Computed values

According to r²SCAN, Sc10C4O7 (space group P-1) has a unit-cell volume (Z = 1) of 255.4 Å³ and a volume per atom of 12.16 Å³.
At the GGA-PBEsol level, Al₂InAs₂Sb (space group I-4m2) shows a unit-cell volume of 320.3 Å³ and a number of formula units Z of 2.
At the MACE-MPA-0 (machine-learned potential) level, Sr₂ZrTiO₆ (space group P4mm) shows a unit-cell volume of 136.8 Å³ and a number of formula units Z of 1.
At the DFT-LDA level, KNaAsH (space group P3m1) shows a unit-cell volume (4 atoms) of 89.15 Å³ and a volume per atom of 22.29 Å³.